Within r2SCAN meta-GGA, TiFe4Ga (F-43m, #216) is found to have an electrons per atom (filled shells, Ti 3d) of 2.9, a band centre from the Fermi level (filled shells, Ti 3d) of -1.83 eV, an electrons per atom (filled shells, Fe 3d) of 6.8, a band centre from the Fermi level (filled shells, Fe 3d) of -2.40 eV, an electrons per atom (filled shells, Ga 4s) of 1.3 and a band centre from the Fermi level (filled shells, Ga 4s) of -7.32 eV.
Within DFT (PBEsol), FeCoPtNi (Pmmm, #47) is found to have a longest distance from Fe to its first shell of neighbours of 2.578 Å.
Within HSE06 hybrid DFT, Na3CuTe2 (Pnma, #62) is found to have a computed least direct gap of 1.66 eV.
Within r2SCAN meta-GGA, takedaite (Ca3(BO3)2) is found to have a band gap at 300 K in r2SCAN of 4.76 eV.
Within r2SCAN meta-GGA, TiCu4ZnGa2 (P4/mmm, #123) is found to have a shear modulus of 53.6 GPa, a Young's modulus of 142 GPa, a Poisson ratio of 0.33, a density of 8.02 g/cm³, a hydrostatic bulk modulus of 138 GPa and a universal anisotropy index of 1.5.
Within r2SCAN meta-GGA, Cr2GaC (P63/mmc, #194) is found to have a mean on site force constant (Cr) of 232 N/m, a mean on site force constant (Ga) of 93 N/m and a mean on site force constant (C) of 284 N/m.
Within r2SCAN meta-GGA, KCu3Te2 (C2/m, #12) is found to have a nearest neighbours (Cu–Cu) of 2.46 Å, a nearest neighbours (Cu–Te) of 2.53 Å and a nearest neighbours (K–Te) of 3.54 Å.
NdB3O6 (C2/c) was studied in r2SCAN meta-GGA, where its formation energy equals -2.96 eV/atom.
Within r2SCAN+rVV10, TiAl(101)/BaF2(111) is found to have a spacing of 1.99 Å.
Within r2SCAN meta-GGA, Sc7Ga2Te2 (Imm2, #44) is found to have a nearest neighbours (Sc–Ga) of 2.73 Å and a nearest neighbours (Sc–Te) of 2.87 Å.
Within HSE06+SOC, conduction electrons in CdIn2Se4 (I-42m, #121) is found to have a Seebeck coefficient at 900 K (doping 1e+18 per cm³) of -397 μV/K, a Seebeck coefficient at 900 K (doping 1e+19 per cm³) of -209 μV/K and a Seebeck coefficient at 900 K (doping 1e+20 per cm³) of -76 μV/K.
Within r2SCAN meta-GGA, LaNiGe2 (Cmcm, #63) is found to have a resistivity at 300 K (a) of 22 μΩ cm, a resistivity at 300 K (b) of 43 μΩ cm and a resistivity at 300 K (c) of 20 μΩ cm.
Within HSE06 hybrid DFT, In4N2PSb (Cm, #8) is found to have a density of states within about 0.2 eV of the Fermi level of 0.121 states/eV per atom.
Within DFT-LDA, the (110) facet of ordered NiGa0.8Al0.2 (P4/mmm, #123) (4.1 Å slab) (remark: doubtful: it includes the strain energy of another functional's geometry) is found to have a surface energy of 1.64 J/m2.
ordered GaP0.25As0.25Sb0.5 (P3m1, #156) was studied in r2SCAN meta-GGA, where its lowest optical phonon at the zone centre (negative if imaginary) equals 40.13 cm⁻¹, its mean lattice thermal conductivity at 300 K equals 19.15 W/(m K), its lattice thermal conductivity across the c axis at 300 K equals 21.66 W/(m K), its lattice thermal conductivity along the c axis at 300 K equals 14.14 W/(m K) and its mean lattice thermal conductivity at 300 K with a single isotope of each element equals 19.58 W/(m K).
Within PBE0, BaSrGaNbO6 (F-43m, #216) is found to have a computed least direct gap of 5.70 eV, a computed band gap with spin-orbit coupling of 5.67 eV, a density of 6.36 g/cm³ and an energy above competing phases of 15 meV/atom.